Calculated properties

CaCN2 (R-3m) by r2SCAN → hole effective mass m<sub>h</sub>* harmonically averaged over directions 0.870 m₀
YScAs (I4/mmm) by PBE → atomic volume 22.4 Å^3/atom
sudburyite (PdSb) (P6<sub>3</sub>/mmc), (0001) plane strained biaxially by +2% by PET-OMAD-S (machine-learned potential) → elastic strain energy 6.983 meV per atom, mean in-plane stress (negative in compression) 2.708 GPa
YHCl<sub>2</sub> (P6<sub>3</sub>/mmc) by rev-vdW-DF2 → calculated smallest direct gap 4.10 eV